According to r2SCAN+rVV10, CaPbHgCl6 [P-31c] has an electric field gradient V_zz at Ca of 0.32 ×10²¹ V/m², a η_Q(Ca) of 0.00, a Ca quadrupolar coupling constant C_Q (absolute value) of 0.317 MHz, a highest Ca NQR frequency of 0.068 MHz, an electric field gradient V_zz at Pb of 1.41 ×10²¹ V/m² and a η_Q(Pb) of 0.00.
According to hybrid DFT (HSE06), rhombohedral aluminum monoselenide [R-3m] has a calculated E_g^dir of 2.79 eV and a calculated energy gap including spin-orbit interaction of 1.81 eV.
According to DFT (r2SCAN), orthorhombic Hf7B6C3 [Cmmm] has a Bader partial charge averaged over Hf sites of 1.80 e, a Bader partial charge averaged over B sites of -1.02 e and a Bader partial charge averaged over C sites of -2.17 e.
At the DFT (r2SCAN) level, the Si_Ga-Be_Ga complex in β-gallium oxide [C2/m] shows a charge-state transition level (+/0) referenced to the VBM of 0.05 eV.
At the DFT (r2SCAN) level, monoclinic TaPt8Al2 [C2/m] shows a N(E_F) with SOC of 0.59 per eV per atom and a cohesive energy with SOC of 5.78 eV atom⁻¹.
At the DFT (r2SCAN) level, orthorhombic Nd3TcO7 [Amm2] shows a ρ of 6.84 g/cm3.
At the r2SCAN+rVV10 level, orthorhombic CaAu2 [Imma] shows a width of the hyperbolic energy window of 0.00 eV, a chroma C* of 7, a color coordinate L* of 79, a color coordinate a* of -7, a CIE 1976 colour parameter b* of 1 and a lowest of the three principal plasma energies of 4.68 eV.
According to DFT (r2SCAN), tetragonal Rh3IrIn4 [P4/mmm] has a N(E_F) with SOC of 0.29 per eV per atom.
According to DFT (r2SCAN), orthorhombic BaCu2AlS4 [I222] has a net magnetization of 0.00 μ_B/atom.
According to BLYP, tetragonal ordered Cd0.25Zn0.75O [P-4m2] has a wavenumber of the lowest-lying optical phonon at the Brillouin zone centre (negative if imaginary) of 71.11 cm^-1.
According to DFT (r2SCAN), orthorhombic NpRu6Ga5 [Cmmm] has a particle elongation (Gibbs–Wulff construction) of 1.05, a flatness of the minimum-surface-energy crystal shape of 1.019, a weighted surface energy of the Wulff shape of 1.65 J m⁻², a formation energy at a particle size of 5 nm of -0.197 eV atom⁻¹ and a sphericity of the equilibrium crystal shape of 0.94.
At the DFT (r2SCAN) level, tetragonal VPt9Zn2 [P4/mmm] shows a plasma frequency of 4.02 eV, a root mean square (RMS) electron velocity on the Fermi surface of 3.37 ×10⁵ m/s, a ρ_0 × λ of 11.1 ×10⁻¹⁶ Ω m², a lowest plasma frequency ω_p of 3.06 eV, a maximum plasma frequency of 4.42 eV and a resistivity scaling figure of merit ρλ for the best axis of 9.34 ×10⁻¹⁶ Ω m².
At the r2SCAN+rVV10 shifted to the HSE06 gap level, monoclinic TaAsO4 [C2/m] shows a refractive index at 589 nm nearly normal to the ab plane of 1.99, a refractive index along the b axis at 589 nm of 2.05 and a refractive index at 589 nm in a direction 3° from the a axis of 2.20.
At the DFT (r2SCAN) level, monoclinic strontium metaniobate [C2/m] shows an electron polaron coupling constant α of 3.38, a polaronic binding energy of a conduction electron of 240 meV, an electron polaron effective mass of 3.3 mₑ, an α_h of 3.76, a hole-polaron binding energy E_b of 287 meV and an average LO phonon energy of 70 meV.
At the DFT (r2SCAN) level, hexagonal Zr3Co2NiAl3 [P-62m] shows a volume-normalised absorption cross-section of a small spherical particle in water over 400–700 nm of 12 μm²/μm³ and a volume-normalised absorption cross-section of a small spherical particle in water over 700–1350 nm of 2.9 μm²/μm³.
According to DFT (r2SCAN), tetragonal Cr2Al (110) [I4/mmm] (terminated by Cr2Al over Cr2Al) has an E_vac − E_F of 4.79 eV.
At the DFT (r2SCAN) level, orthorhombic Sc3Ti2Zn3 [Immm] shows a density of electronic states at ε_F of 0.83 per eV per atom.
According to DFT (r2SCAN), hexagonal Sc3Ir2In4 [P-6] has a saturation magnetization of 0.017 T and a spin polarization P at the Fermi energy of 7 %.
According to r2SCAN shifted to the HSE06 gap, trigonal InAlWO6 [P-31c] has a direct absorption edge (α = 1 μm⁻¹) of 4.47 eV, a calculated absorption onset relative to the band gap of 0.42 eV, a direct absorption edge (α = 10 μm⁻¹) of 4.65 eV, a direct absorption coefficient at 589 nm of 0.00 per μm and an ideal solar conversion efficiency of a 0.5 micron thick PV cell without phonon-assisted absorption of 0.0 %.
At the r2SCAN+U level, monoclinic zinc manganite [Cm] shows a net magnetization of 0.00 μ_B/atom.
According to DFT (r2SCAN), rhombohedral Nb5WOs2 (12-38) [R-3m] has a surface energy per unit area of 3.03 J m⁻².
According to r2SCANh, beta-cesium lead bromide has a calculated direct gap E_g,dir of 2.709 eV.
At the r2SCAN and r2SCAN+rVV10 level, monoclinic Ba3SrCa2S6 [C2/m] shows a highest infrared-active longitudinal optical mode frequency of 299 cm^-1.
At the r2SCAN shifted to the HSE06 gap level, hexagonal AgCuGa2O4 [P-6m2] shows a calculated absorption onset relative to the band gap of 2.31 eV, a direct absorption edge (α = 10 μm⁻¹) of 4.65 eV, a direct absorption coefficient at 589 nm of 0.00 per μm and an ideal solar conversion efficiency of a 0.5 micron thick PV cell without phonon-assisted absorption of 0.6 %.